Computed values

HoRuGe in Pnma was studied in r²SCAN, where its E$_{f}$ equals -0.79 eV/atom.
W$_{2}$SiO$_{6}$ in C2/m was studied in r²SCAN, where its atomic volume equals 13.3 Å^3/atom.
Within r²SCAN, CoFe$_{2}$Cr in P4/mmm is found to have a mean net atomic charge of Cr from Bader analysis of 0.60 e, a mean net atomic charge of Fe from Bader analysis of -0.08 e and a mean net atomic charge of Co from Bader analysis of -0.44 e.
Within r²SCAN+rVV10 with HSE06 band edges, F$_{Br}$ in Ti$_{2}$RbBr$_{9}$ in P2/c (Wyckoff 2f, x = 0.5, y = 0.46, z = 0.25, chemical potentials from the competing phases the host would decompose into) is found to have an E$_{f}$(q = 0, E$_{F}$ = E$_{VBM}$) of 0.42 eV.
TlGaTe2 in I4/mcm was studied in r²SCAN, where its static relative permittivity equals 40.1.
Np$_{4}$CdO$_{12}$ in P$\bar{1}$ was studied in r²SCAN shifted to the HSE06 gap, where its principal refractive index at 589 nm (46° from b) equals 2.09, its n (λ = 589 nm, E at 5° to c) equals 2.17 and its refractive index for 589 nm light polarised at an angle of 22° to the a-axis equals 2.22.
Within r²SCAN, a dilute Sn solute in B20 CoSi in P213 (remark: it replaces Si; with a chemical potential of -0.96 eV for the replaced atom) is found to have a dissolution energy from the elemental solute of 1.77 eV.
BiYO$_{4}$ in P4/nbm was studied in r²SCAN, where its crystallographic density D$_{x}$ equals 7.64 g cm⁻³ and its atomization energy per atom equals 5.17 eV/atom.
Within r²SCAN+rVV10, cubic FeSi(100) on top of tetragonal AgGaSe$_{2}$(101) is found to have a work of separation of 1.36 J/m², a minimum interfacial distance of 2.28 Å and an interface dipole Δ of 0.000777 eV.
IrFe$_{4}$Zr$_{5}$ in P4/mmm was studied in r²SCAN, where its magnetization equals 0.22 T and its electron spin polarisation at ε$_{F}$ equals -21 %.
Within HSE06, Ir$_{5}$CsS$_{8}$ in C2/m is found to have a calculated energy band gap of 1.72 eV.
Within r²SCAN+rVV10, SnGa$_{2}$GeS$_{6}$ in Fdd2 is found to have a distance between the nearest germanium and sulfur atoms of 2.20 Å, a distance between the nearest gallium and sulfur atoms of 2.21 Å and a distance between the nearest tin and sulfur atoms of 2.84 Å.